{"compound": "La₃Pd₂Si₃", "space_group": "Cmcm", "method": "DFT (r2SCAN)", "absorption of a small sphere in water (400 to 700 nm) [μm²/μm³]": 16, "absorption of a small sphere in water (700 to 1350 nm) [μm²/μm³]": 6.8}
{"compound": "Tm₂Te₅", "space_group": "Cmcm", "method": "r2SCAN+rVV10", "states at the Fermi level per eV per atom of its element (Tm 5d)": 0.038, "states at the Fermi level per eV per atom of its element (Te 5s)": 0.014, "states at the Fermi level per eV per atom of its element (Te 5p)": 0.18}
{"compound": "epsilon-indium sulphide", "system": "sheared by +4.5% between the [0001] and [1-100] axes", "method": "DFT (PBEsol)", "energy relative to the unstrained cell [meV/atom]": 2.785, "shear stress [GPa]": 0.899}
{"compound": "Sr2Pt4SnAs3", "space_group": "P-4m2", "method": "DFT (r2SCAN)", "absorption of a small sphere in water (400 to 700 nm) [μm²/μm³]": 24, "absorption of a small sphere in water (700 to 1350 nm) [μm²/μm³]": 7.4}
{"compound": "Ba₂HgTeO₆", "space_group": "C2/m", "method": "r2SCAN shifted to the HSE06 gap", "refractive index at 589 nm (along b)": 2.16, "refractive index at 589 nm (perpendicular to the ab plane)": 2.18, "refractive index at 589 nm (along a)": 2.24}
{"compound": "Y₂Co₂Ru", "space_group": "C2/c", "method": "r2SCAN with spin–orbit coupling", "spin magnetisation [T]": 0.35}
{"compound": "BaAgP₀.₂₃₃Sb₀.₇₆₇", "space_group": "P6₃/mmc", "system": "random solid solution", "method": "hybrid DFT (HSE06)", "calculated least direct gap [eV]": 1.11, "calculated gap bowing [eV]": -0.10}
{"compound": "MnPtCu₂", "space_group": "I4/mmm", "system": "+4.5% uniaxial strain parallel to [110]", "method": "PBEsol+DMFT", "calculated band gap [eV]": 0.00}
{"compound": "KHo2CuSe4", "space_group": "Cmcm", "method": "r2SCAN+rVV10", "hole mass (along a) [m_e]": 0.32, "hole mass (along c) [m_e]": 1.2, "hole mass (along b) [m_e]": 2.5}
{"compound": "Ag₂Al₂S₂TeSe", "space_group": "P1", "system": "ordered P1 structure with 50% unlike-atom pairs", "method": "DFT (r2SCAN)", "calculated band gap [eV]": 0.31}
{"compound": "zinc aluminate spinel", "space_group": "Fd-3m", "system": "Mg_Al", "method": "r2SCAN with HSE06 band edges", "remark": "further charges may be stable", "emission width at 300 K (electron capture at charge 0) [eV]": 0.64}
{"compound": "La₅RuGa₂", "space_group": "Pbam", "method": "DFT (r2SCAN)", "states at the Fermi level [per eV per atom]": 0.85}
{"compound": "diarsenic trioxide", "space_group": "P2₁", "system": "Se_As", "method": "the study of a defect in HSE06 (with r2SCAN+rVV10's lattice and size correction)", "defect's acceptor level by HSE06, above the valence-band top [eV]": 2.19, "defect's deepest level by HSE06, from the nearer band edge [eV]": 2.15, "dopant donor level below the conduction-band bottom, by HSE06 [eV]": 2.15}
{"compound": "SrGdAuTe₃", "space_group": "Cmcm", "method": "r2SCAN+rVV10", "mean Bader charge (Sr) [e]": 1.50, "mean Bader charge (Gd) [e]": 1.75, "mean Bader charge (Au) [e]": -0.46, "mean Bader charge (Te) [e]": -0.93}
{"compound": "In₄Sn₃O₁₂", "space_group": "P1", "method": "DFT (r2SCAN)", "switching barrier upper bound [meV/atom]": 92.1, "polar well depth upper bound [meV/atom]": 92.1, "ideal switching field upper bound [MV/cm]": 55.5, "non-polar reference's energy above the crystal [meV/atom]": 92.1}
{"compound": "magnesium metavanadate", "space_group": "C2/m", "system": "P = 16 GPa", "method": "DFT (PBEsol)", "lowest optical phonon at the zone centre (negative if imaginary) [cm⁻¹]": 180.6, "mean lattice thermal conductivity at 300 K [W/(m K)]": 8.456, "mean lattice thermal conductivity at 300 K with a single isotope of each element [W/(m K)]": 8.481}
{"compound": "ordered IrSn₀.₇₅Si₀.₂₅", "space_group": "Pm", "system": "193Ir Mössbauer spectrum", "method": "DFT (r2SCAN)", "mean isomer shift against Ir metal [mm/s]": -0.34}
{"compound": "CsYIn₂I₄Br₂", "space_group": "P1", "method": "MACE-MPA-0 (machine-learned potential)", "shear modulus (Hill average) [GPa]": 2.24, "Young's modulus (Hill average) [GPa]": 6.15, "highest zone-centre vibration of the computed cell [cm⁻¹]": 159.9, "energy of mixing from CsYIn2Br6 and CsYIn2I6 in the R3 structure [meV/atom]": -4.283, "Poisson's ratio (Hill average)": 0.372, "longitudinal speed of sound in a polycrystal [km/s]": 1.720}
{"compound": "Co₃InSnS₂", "space_group": "R-3m", "system": "N_S", "method": "r2SCAN with HSE06 band edges", "unpaired electrons (charge +1)": 0.00, "unpaired electrons (charge 0)": 1, "unpaired electrons (charge -1)": 0.00}
{"compound": "Mg₅ZnO₆", "space_group": "P-4m2", "system": "P = 6 GPa", "method": "rigid-ion Morse (force field)", "volume [Å³ per atom]": 14.1}
{"compound": "ordered Cd₀.₂Zn₀.₈Se", "space_group": "I-4m2", "system": "Li_Zn, Wyckoff position 4e at (0, 0, 0.39)", "method": "hybrid DFT (HSE06)", "transition level above valence band (0/-1) [eV]": 0.08, "transition level below conduction band (0/-1) [eV]": 2.03}
{"compound": "Ge₅Te₆", "space_group": "R-3m", "system": "(01-18)-oriented surface", "method": "r2SCAN+rVV10", "remark": "perhaps lowered by a distortion", "surface energy [J/m²]": 0.35}
{"compound": "stannite-type Cu₂FeGeSe₄", "system": "T = 300 K", "method": "DFT (r2SCAN)", "cubic forces at classical thermal displacements percent of harmonic": 22, "four phonon percent of heat carrying phonons scattering": 14, "tunnelling percent of conductivity": 2}
{"compound": "CsPbRhCl₆", "space_group": "P312", "method": "r2SCAN+rVV10", "nearest neighbours (Rh–Cl) [Å]": 2.36, "nearest neighbours (Pb–Cl) [Å]": 2.88, "nearest neighbours (Cs–Cl) [Å]": 3.41}